Calculated properties

Ti4InGeN2(11-20) (P-6m2, no. 187), slab thickness = 6.0 Å by vdW-DF3-opt1 (remark: doubtful: it includes the strain energy of another functional's geometry) -> surface energy per unit area 2.11 J m-2
Pt3Ag (Cmmm, no. 65) by DFT-HSE06 -> average DOS within approximately ±0.2 eV of the Fermi level 0.609 states/eV per atom, average electron speed at the Fermi level 6.208 10⁵ m/s
SrAlTaO5 (C2/c) by DFT-r2SCAN -> shear modulus 63.6 GPa, modulus of elasticity in tension 164 GPa, Poisson's ratio (μ) 0.29, density 5.87 g cm⁻³, hydrostatic bulk modulus 122 GPa, universal anisotropy factor A_U 2.3
La2PdPtAu (P21/m, no. 11) by DFT-r2SCAN -> volume per atom 24.1 Å^3/atom
NaInSn2 (P212121) by DFT-r2SCAN -> bulk elastic modulus 35 GPa
RhPdCuGe (F-43m) by DFT-r2SCAN -> Ge 4s orbital occupancy per atom 1.4, barycentre of the filled part of the Ge 4s band referenced to the Fermi energy -10.07 eV, Ge 4p orbital occupancy per atom 2.8, barycentre of the filled part of the Ge 4p band referenced to the Fermi energy -4.88 eV
Y3Ni2Ga2 (Pbcm, no. 57) by DFT-r2SCAN -> Y 4d orbital occupancy per atom 2.0, barycentre of the filled part of the Y 4d band referenced to the Fermi energy -2.05 eV, Ni 3d orbital occupancy per atom 8.9, barycentre of the filled part of the Ni 3d band referenced to the Fermi energy -1.98 eV, Ga 4s orbital occupancy per atom 1.2, barycentre of the filled part of the Ga 4s band referenced to the Fermi energy -6.72 eV
Mn3Ge2 (R-3m) by r²SCAN+DMFT at 600 K with a fixed double counting -> percentage of magnetic-ion-derived states at the poorer edge of the DMFT gap E_g, reported as 0 if E_g is zero or set by a wide band 0.00 %, DMFT lasting moment m averaged over the Mn sites 2.05 μB